crystal, symmetry, case, functional, remark, result
Bi1 Br1 Cd1 S2, #12, S-on-Br antisite (S_Br), HSE06, -, ε(3+/1−) − Ev 0.86 eV; Ec − ε(3+/1−) 1.72 eV
CsAg2Ca2F7, I4/mmm, -, r²SCAN, -, ⟨V_Bader⟩(Cs) 34.0 Å³; ⟨V_Bader⟩(Ag) 19.6 Å³; ⟨V_Bader⟩(Ca) 11.7 Å³; ⟨V_Bader⟩(F) 15.9 Å³
Ti3TaSe8 (titanium tantalum selenide), #166, -, r2SCAN+rVV10, -, plasma frequency 2.73 eV; r.m.s. Fermi speed 3.96 ×10⁵ m/s; bulk resistivity × electron mean free path 27.7 ×10⁻¹⁶ Ω m²; minimum plasma frequency 1.09 eV; maximum plasma energy ħω_p 3.25 eV; electrical resistivity times electron mean free path (ρ·λ) for transport along the best axis 19.8 ×10⁻¹⁶ Ω m²
Na2LiAlAs2 (sodium lithium aluminum arsenide), #72, -, r²SCAN, -, me* 0.50 m_0
Ge1 Ni4 O8 V1, #119, -, HSE06, -, calculated VBM–CBM gap 2.68 eV
MgGaN (magnesium gallium nitride), #129, -, r²SCAN, -, interband part of Im ε(ω) at a photon energy of 3 eV 3.9; interband part of Im ε(ω) at a photon energy of 5 eV 7.5
double perovskite Ba2MnWO6, Fm-3m, "neutral Mn vacancy, Mn-rich", r2SCAN+U, -, ΔM_net 3 μB
interface between CoAl (110) and Al-ended Ti3AlC2 (0001), -, -, r2SCAN+rVV10, -, "ideal work of separation 3.56 J m-2; min(W_sep, 2γ_metal) 3.56 J m-2; equilibrium contact angle 70.6 degrees; interface spacing 2.11 angstrom"
Ca2CoSi2O7, P-421m, "(110) surface, ending in Ca over 2 O, from the bulk band edges", r2SCAN+U, -, surface EA 1.48 eV
Mg14ZnFeO16 (magnesium zinc iron oxide), #47, -, r2SCAN+U, -, energy above the convex hull 10 meV/atom; volumetric mass density 3.96 g cm⁻³
ZrNbP (zirconium niobium phosphide), #62, -, r²SCAN, -, bulk modulus B0 180 GPa
4H-BaRhO3, P63/mmc, "(10-10) surface, ending in Ba2O2 over 2 O and, on the other side, ending in 2 O over BaRh2", r²SCAN, -, "avg. surface energy γs 1.01 J m-2; average of the principal surface stresses (mean of both faces, tension positive) -0.2 N/m"
Nd-Ni-Al compound Nd2Ni2Al, #71, "(100) face, 4.1 Å thick film", GGA-PBEsol, -, maximum atom-resolved spin moment 3.391 μB
Mg-Ti-In compound Mg4TiIn5, #123, -, r²SCAN, -, G-modulus 22.2 GPa; Young's modulus 58.6 GPa; lateral contraction ratio ν 0.32; volumetric mass density 5.46 g cm⁻³; hydrostatic bulk modulus 55.0 GPa; universal anisotropic index 0.67
Al2 As7 B3 Ga2, #119, -, r²SCAN, -, me* 0.28 m_0
Ga8BiAs7 (gallium bismuth arsenide), #216, -, r²SCAN, -, bulk modulus B0 67 GPa
NiAs-type BaO, -, under biaxial strain of -1% in the (11-20) plane, rigid-ion Morse (force field), -, lowest zone-center optical phonon frequency (negative if imaginary) 86.65 cm^-1
delafossite PtCoO2 (0001) deposited on palmierite-type Ba3V2O8 (0001), -, -, r2SCAN+rVV10, this method failed a lab check: work of separation, ideal work of separation 1.33 J m-2
Pd2RhS4 (palladium rhodium sulfide), #74, -, r²SCAN, -, ⟨V_Bader⟩(Pd) 17.1 Å³; ⟨V_Bader⟩(Rh) 13.8 Å³; ⟨V_Bader⟩(S) 19.0 Å³
MoN2 (molybdenum nitride), #187, -, HSE06 + SOC, -, "a-axis Seebeck coefficient αa (undoped, T = 600 K) -55 μV K⁻¹; a-axis Seebeck coefficient αa (undoped, T = 900 K) -48 μV K⁻¹; undoped thermopower at 600 K with ∇T along c 787 μV K⁻¹; undoped thermopower at 900 K with ∇T along c 564 μV K⁻¹"
Zn3BeSi4N8, P21, -, HSE06, -, volumetric mass density 4.55 g cm⁻³; signed distance to the hull of all other phases (positive above) 25 meV/atom
Nb2FeSi2 (niobium iron silicide), #12, -, r²SCAN, -, EFG tensor eigenvalue Vzz for Fe 3.53 ×10²¹ V/m²; iron electric field gradient (EFG) asymmetry parameter 0.59
hexagonal WC (10-10) deposited on tetragonal Sr2TiO4 (001), -, -, r2SCAN+rVV10, this method failed a lab check: work of separation, ideal work of separation 0.70 J m-2
Sr3CaCu2O6 (strontium calcium copper oxide), #8, -, r2SCAN+U, -, Bader partial charge averaged over Sr sites 1.55 e; Bader partial charge averaged over Ca sites 1.57 e; Bader partial charge averaged over Cu sites 0.95 e; Bader partial charge averaged over O sites -1.36 e